Calculated properties

Task: estimate the r²SCAN+U shifted to the HSE06 gap result for Na2Fe(HPO3)2 (Pnma).
Answer: long-wavelength index of refraction 1.62, optical dielectric constant 2.62, refractive index at 589 nm 1.64, Δn (long-wavelength limit) 0.002, birefringence value (Δn) at λ = 589 nm 0.002 and Abbe number 56

Q: What does r²SCAN+U shifted to the HSE06 gap give for CeTiO3Br (No. 12)?
A: The long-wavelength index of refraction is 2.02, the optical dielectric constant is 4.08, the refractive index at 589 nm is 2.07, the Δn (long-wavelength limit) is 0.068, the birefringence value (Δn) at λ = 589 nm is 0.084 and the photon energy at which the direct absorption coefficient reaches 1 μm⁻¹ is 2.63 eV.

Q: What does r²SCAN+rVV10 shifted to the HSE06 gap give for calcium lanthanum silver selenide (CaLaAgSe3) (No. 11)?
A: The long-wavelength index of refraction is 2.59, the optical dielectric constant is 6.68, the refractive index at 589 nm is 2.86, the Δn (long-wavelength limit) is 0.035, the birefringence value (Δn) at λ = 589 nm is 0.059 and the photon energy at which the direct absorption coefficient reaches 1 μm⁻¹ is 2.35 eV.

Task: estimate the r²SCAN+rVV10 shifted to the HSE06 gap result for bismuth gold sulfide (BiAuS2) (No. 166).
Answer: long-wavelength index of refraction 2.92, optical dielectric constant 8.54, refractive index at 589 nm 3.32, Δn (long-wavelength limit) 0.241, birefringence value (Δn) at λ = 589 nm 0.187 and photon energy at which the direct absorption coefficient reaches 1 μm⁻¹ 2.42 eV

Task: estimate the r²SCAN+rVV10 shifted to the HSE06 gap result for Ba4BiSbO (No. 63).
Answer: long-wavelength index of refraction 2.91, optical dielectric constant 8.45, refractive index at 589 nm 3.60, Δn (long-wavelength limit) 0.094, birefringence value (Δn) at λ = 589 nm 0.573 and photon energy at which the direct absorption coefficient reaches 1 μm⁻¹ 1.13 eV

Task: estimate the r²SCAN shifted to the HSE06 gap result for cesium rhodium fluoride (Cs2RhF6) (No. 139).
Answer: long-wavelength index of refraction 1.57, optical dielectric constant 2.46, refractive index at 589 nm 1.59, Δn (long-wavelength limit) 0.035, birefringence value (Δn) at λ = 589 nm 0.040 and photon energy at which the direct absorption coefficient reaches 1 μm⁻¹ 5.13 eV

Q: What does r²SCAN shifted to the HSE06 gap give for sodium promethium plutonium sulfide (Na4Pm3PuS8) (No. 166)?
A: The long-wavelength index of refraction is 2.18, the optical dielectric constant is 4.76, the refractive index at 589 nm is 2.29, the Δn (long-wavelength limit) is 0.150, the birefringence value (Δn) at λ = 589 nm is 0.201 and the photon energy at which the direct absorption coefficient reaches 1 μm⁻¹ is 2.61 eV.

Q: What does r²SCAN+rVV10 shifted to the HSE06 gap give for Au(HF2)F4 (No. 5)?
A: The long-wavelength index of refraction is 1.81, the optical dielectric constant is 3.29, the refractive index at 589 nm is 1.86, the Δn (long-wavelength limit) is 0.133, the birefringence value (Δn) at λ = 589 nm is 0.147 and the Abbe number is 21.